DFT results

crystal	space group	system	theory	remark	result
tetragonal Mn₂CaF₆	P4₂/mnm, no. 136	T = 300 K	r2SCAN+U	-	cubic forces at classical thermal displacements percent of harmonic 25; four phonon percent of heat carrying phonons scattering 20; tunnelling percent of conductivity 17
tetragonal Al₂PbS₄	I422, no. 97	-	DFT (r2SCAN)	-	lowest optical phonon at the zone centre (negative if imaginary) -31.33 cm⁻¹
monoclinic Zn₃Cd₃S₂Te₄	Cm, no. 8	-	GW (G₀W₀@r2SCAN)	-	computed smallest direct gap 1.195 eV
rhombohedral EuAgK₂Cl₆	R3̄m, no. 166	-	hybrid DFT (HSE06)	-	computed least direct gap 1.12 eV
trigonal RhAgRb₂H₆	P3̄m1, no. 164	under biaxial strain of -4.5% in the (0001) plane	r2SCAN+D3(BJ)-ATM	-	volume 14.5 Å³/atom
cubic Al₂Pd	Fm3̄m, no. 225	-	phonons alone in r2SCAN, at 300 K	-	mean free path of electrons at 300 K in r2SCAN, with any correction for spin-orbit coupling 13.1 nm; phonon-limited resistivity at 300 K 6.37 μΩ cm
orthorhombic Al₂Au₂Ba₃	Immm, no. 71	-	DFT (r2SCAN)	-	volume 32.5 Å³/atom
orthorhombic Ag₂SeO₄ (001) with a cubic Ti₂C (111) overlayer	-	-	r2SCAN+rVV10	-	shortest distance across 1.90 Å; interface dipole -0.740 eV
amorphous Y₀.₃₉Hf₀.₃₁Zr₀.₃O₁.₈₀₅	-	-	r2SCAN+rVV10	a learned potential made the glass	electronic dielectric constant 4.33; static dielectric constant 24.1
orthorhombic Ir₂Sr₂O₇	Imma, no. 74	-	DFT (r2SCAN)	-	states at the Fermi level 0.40 per eV per atom
trigonal Ga₂Pt₂LaSr	P3̄m1, no. 164	-	DFT (r2SCAN)	-	computed band gap with spin-orbit coupling 0.00 eV
Ca2TeO5	C2/c	-	DFT (r2SCAN)	-	shear modulus 60.9 GPa; Young's modulus 154 GPa; Poisson ratio 0.27; density 4.67 g/cm³; hydrostatic bulk modulus 109 GPa; universal anisotropy index 0.78
orthorhombic Ga₈CaSr₂	Immm, no. 71	wavelength: 633, thickness: 10	r2SCAN, for the best-conducting or the mean polarisation	above a zero of ε1 at 1.29 eV that is too damped to count	energy of the lowest plasmon for the best-conducting or the mean polarisation 12.84 eV
SrPtSi	P213	neutral Sr vacancy, Sr-rich	DFT (r2SCAN)	-	unrelaxed formation energy 3.58 eV; change of net moment 0.0 μB
Ge2Pb7C3	Cm	-	N12	doubtful: it includes the strain energy of another functional's geometry	energy of formation 0.83 eV/atom
trigonal Pr₂TeS₂	P3̄m1, no. 164	-	r2SCAN+rVV10	-	electrons per atom (filled shells, Pr 5d) 1.8; electrons per atom (filled shells, Te 5s) 1.7; band centre from the valence band top (filled shells, Te 5s) -10.03 eV; electrons per atom (filled shells, Te 5p) 4.7; band centre from the valence band top (filled shells, Te 5p) -1.51 eV; electrons per atom (filled shells, S 3p) 4.7
tetragonal BiAgF₄	P4/mmm, no. 123	electrons as charge carriers	HSE06 + spin-orbit coupling	-	Seebeck coefficient at 300 K (doping 1e+18 per cm³) -424 μV/K; Seebeck coefficient at 300 K (doping 1e+19 per cm³) -232 μV/K; Seebeck coefficient at 300 K (doping 1e+20 per cm³) -79 μV/K
cubic BAs (111)B with an antifluorite Rh₂P (111) overlayer	-	-	r2SCAN+rVV10	this method failed a lab check: work of separation	work of separation 2.24 J/m²
TiWMn2	P4/mmm	-	DFT (r2SCAN)	-	resistivity times mean free path along worst axis 19.8 ×10⁻¹⁶ Ω m²
GeI2	R-3m	-	r2SCAN+rVV10 and r2SCAN	-	strongest infrared line 63 cm-1; strongest infrared line's intensity 756 km/mol; total infrared intensity 803 km/mol; highest polar longitudinal frequency 188 cm-1
orthorhombic FeP₂ (010) with a cubic SiC₂N₄ (111) overlayer	-	-	r2SCAN+rVV10	-	shortest distance across 1.67 Å
KSmP2S6	P21	at 600 K	DFT (r2SCAN)	-	lattice thermal conductivity 0.63 W/(m K); isotopically pure lattice thermal conductivity 0.63 W/(m K); lattice thermal conductivity in 100 nm grains 0.55 W/(m K); lattice thermal diffusivity 0.39 mm²/s; isochoric heat capacity 1.62 MJ/(m³ K); heat capacity weighted anharmonic linewidth percent of frequency 5.6
BaGeB2Se6	P1	electrons	r2SCAN + spin-orbit coupling	-	highest power factor over relaxation time (300 K) 16 ×10¹⁰ W/(m K² s); highest power factor over relaxation time (600 K) 22 ×10¹⁰ W/(m K² s); highest power factor over relaxation time (900 K) 21 ×10¹⁰ W/(m K² s)
monoclinic ThC₂O₆	C2/c, no. 15	-	r2SCAN shifted to the HSE06 gap	-	refractive index at 589 nm (at 3° from c) 1.71; refractive index at 589 nm (along b) 1.80; refractive index at 589 nm (nearly perpendicular to the bc plane) 1.86
BaGe7P12	R-3	electrons	HSE06 + spin-orbit coupling	-	highest power factor over relaxation time (300 K) 27 ×10¹⁰ W/(m K² s); highest power factor over relaxation time (600 K) 37 ×10¹⁰ W/(m K² s); highest power factor over relaxation time (900 K) 42 ×10¹⁰ W/(m K² s)
monoclinic Mn₃OF₅	C2/m, no. 12	-	r2SCAN+U	-	elastic constant (C46) 11.6 GPa
triclinic V₅SbP₆O₂₄	P1, no. 1	-	hybrid DFT (HSE06)	-	sizes of the largest moments within atomic spheres (V) 1.64 μB
triclinic CuLi₆B₄O₁₀	P1̄, no. 2	-	DFT (r2SCAN)	-	elastic constant (C44) 56.8 GPa; elastic constant (C55) 24.8 GPa; elastic constant (C66) 21.9 GPa; elastic constant (C14) 10.8 GPa; elastic constant (C15) -7.3 GPa; elastic constant (C16) -9.9 GPa
rhombohedral Rb₂CsAsF₆	R3, no. 146	-	DFT (r2SCAN)	-	hole mass (harmonic mean over directions) 3.670 m_e
orthorhombic Ag₅Ni₃	Cmmm, no. 65	-	DFT (r2SCAN)	-	energy of formation 0.29 eV/atom
monoclinic gallium selenide (GaSe)	C2/m, no. 12	T = 600 K	r2SCAN+rVV10	-	frequency below which heat is carried in 100 nm grains (50%) 51 cm-1; frequency below which heat is carried in 100 nm grains (90%) 101 cm-1
VCo5Al4	P4/mmm	-	DFT (r2SCAN)	-	states at the Fermi level 0.46 per eV per atom